Calculated properties

N12 predicts that Bi2SbS [R-3m] has a unit cell volume (hexagonal axes, Z = 3) of 332.2 Å³.
r²SCAN gives Li2ThRe2O7 [I4/mmm] a cell volume V of 284.2 Å³ and a number of atoms in the cell of 24.
r2SCAN+rVV10 gives Tl2Cd3Te4 [P-4m2] a volume of the unit cell (Z = 1) of 308.3 Å³.
r2SCANh predicts that Ta3Ir2PtAl2Sb [I-4m2] has a volume of the conventional unit cell (Z = 2) of 335.2 Å³.
r²SCAN gives Nb2Rh4Zn3 [C2/m] a conventional cell volume (Z = 2) of 260.8 Å³.
SevenNet-l3i5 (machine-learned potential) gives SiGe3 [P-4m2] a unit cell volume of 91.27 Å³ and a number of atoms in the cell of 4.
r2SCAN+rVV10 gives TaSCl3 [C2/m] a cell volume V of 488.8 Å³ and a number of atoms in the cell of 20.
r²SCAN predicts that scheelite scandium vanadate has a unit cell volume (24 atoms) of 249.9 Å³ and a volume per atom of 10.41 Å³.
r²SCAN predicts that LaRu2Sb2 [I4/mmm] has a conventional cell volume of 220.3 Å³, a number of formula units Z of 2 and a volume per atom of 22.03 Å³.
MACE-MPA-0 (machine-learned potential) gives alpha-lithium metaaluminate [R-3m] a cell volume (hexagonal axes, Z = 3) of 99.85 Å³ and a volume per atom of 8.321 Å³.
LDA gives Ti4W [R-3m] a unit cell volume (hexagonal axes, 15 atoms) of 237.1 Å³.
PBEsol gives ruthenium arsenide [Pnma] a volume of the conventional unit cell (Z = 4) of 119.4 Å³.
r²SCAN gives Y3Nb2Si3 [P63/mcm] a conventional cell volume (Z = 2) of 325.9 Å³.
HSE06 gives ZrNbGe2Sb2 [P4mm] a volume of the conventional unit cell (Z = 1) of 118.8 Å³.
r²SCAN predicts that KLiF2 [P4/nmm] has a volume of the conventional unit cell of 105.0 Å³ and a number of atoms in the cell of 8.
r2SCAN+U+rVV10 gives Li3CuO2F2 [Cmmm] a conventional cell volume (Z = 2) of 135.4 Å³.